{"compound": "CaMnCr4Se8", "space_group": "#216", "method": "DFT-PBEsol", "unit-cell volume [Å³]": 1234, "number of formula units Z": 4, "volume per atom [Å³]": 22.03}
{"compound": "cubic perovskite cesium tin iodide", "method": "PET-MAD-S 1.6+D3(BJ) (machine-learned potential)", "unit cell volume [Å³]": 235.0, "number of formula units Z": 1, "volume per atom [Å³]": 47.00}
{"compound": "Pb5Ge7", "space_group": "P3", "method": "DFT-PBE", "volume of the unit cell [Å³]": 376.8, "number of atoms in the cell": 12}
{"compound": "Al4GaNPAs3", "space_group": "#8", "method": "PET-MAD-S 1.6 (machine-learned potential)", "volume of the conventional unit cell [Å³]": 390.0, "number of atoms in the cell": 20}
{"compound": "calcium stannate (CaSnO3)", "space_group": "#140", "method": "SevenNet-0 (machine-learned potential)", "cell volume [Å³]": 259.8, "number of formula units Z": 4}
{"compound": "NaB3O5", "space_group": "P21", "method": "DFT-r2SCAN", "volume of the unit cell (18 atoms) [Å³]": 177.1}
{"compound": "NbV5", "space_group": "#164", "method": "PET-OMat-S (machine-learned potential)", "unit cell volume (Z = 1) [Å³]": 85.82, "volume per atom [Å³]": 14.30}
{"compound": "thulium nickel borocarbide (TmNi2B2C)", "space_group": "#139", "method": "vdW-DF3-opt2", "unit cell volume [Å³]": 126.1, "number of formula units Z": 2}
{"compound": "YHfN2", "space_group": "#166", "method": "DFT-PBEsol", "unit-cell volume (hexagonal axes, Z = 3) [Å³]": 151.4, "volume per atom [Å³]": 12.62}
{"compound": "Na3As", "space_group": "P63/mmc", "method": "DFT (LDA)", "cell volume V (Z = 2) [Å³]": 186.8}
{"compound": "CeGaI", "space_group": "#164", "method": "r2SCAN+rVV10", "volume of the conventional unit cell (6 atoms) [Å³]": 188.3}
{"compound": "CuMgSi2O6", "space_group": "#15", "method": "r2SCAN+U", "unit cell volume (40 atoms) [Å³]": 411.6}
{"compound": "CaPb2SnTeS3", "space_group": "#6", "method": "DFT-HSE06", "conventional cell volume (Z = 1) [Å³]": 222.8}
{"compound": "Rb2TiTaTe6", "space_group": "P-3m1", "method": "DFT-r2SCAN", "volume of the conventional unit cell [Å³]": 349.7, "number of formula units Z": 1, "volume per atom [Å³]": 34.97}
{"compound": "magnesium tin nitride (MgSnN2)", "space_group": "#187", "method": "DFT-PBE", "unit cell volume [Å³]": 53.22, "number of formula units Z": 1}
{"compound": "TlCuO", "space_group": "#15", "method": "r2SCAN+U", "unit-cell volume [Å³]": 936.5, "number of formula units Z": 16, "volume per atom [Å³]": 19.51}
{"compound": "Y8NiTe4Se3", "space_group": "#166", "method": "r2SCAN+rVV10", "conventional cell volume (hexagonal axes) [Å³]": 1267, "number of atoms in the cell": 48, "volume per atom [Å³]": 26.40}
{"compound": "CaTl2Br4", "space_group": "#12", "method": "DFT-HSE06", "volume of the unit cell (14 atoms) [Å³]": 512.2}
{"compound": "Ba3HfTa4O15", "space_group": "P4/mbm", "method": "DFT-r2SCAN", "unit-cell volume [Å³]": 644.0, "number of atoms in the cell": 46, "volume per atom [Å³]": 14.00}
{"compound": "BeHBO3", "space_group": "#4", "method": "DFT-PBE", "unit cell volume (12 atoms) [Å³]": 86.64, "volume per atom [Å³]": 7.220}
{"compound": "YGeTe3", "space_group": "#36", "method": "r2SCAN+rVV10", "conventional cell volume (Z = 8) [Å³]": 1366}
{"compound": "SnGeTe2", "space_group": "P4/mmm", "method": "PET-MAD-S 1.6 (machine-learned potential)", "cell volume V [Å³]": 118.8, "number of atoms in the cell": 4}
{"compound": "MgPt2Si2", "space_group": "#12", "method": "AM05", "volume of the unit cell [Å³]": 162.7, "number of atoms in the cell": 10}
{"compound": "Cs2SnCd2Te4", "space_group": "C2/m", "method": "DFT (LDA)", "volume of the conventional unit cell (18 atoms) [Å³]": 636.1, "volume per atom [Å³]": 35.34}